First-principles data

Task: estimate the DFT-r2SCAN result for NbVRh2Pt2Zn2 [C222].
Answer: conventional cell volume 230.3 Å³ and number of atoms in the cell 16

Q: What does HSEsol give for CaTiF6 [Fm-3m]?
A: The unit cell volume (32 atoms) is 548.2 Å³.

Task: estimate the DFT-r2SCAN result for RbBiF6 (rubidium hexafluorobismuthate) [R-3].
Answer: volume of the conventional unit cell (hexagonal axes) 401.5 Å³ and number of formula units Z 3

Task: estimate the PET-MAD-S 1.6 (machine-learned potential) result for TaNbC2 [Cm].
Answer: unit cell volume 269.3 Å³ and number of formula units Z 6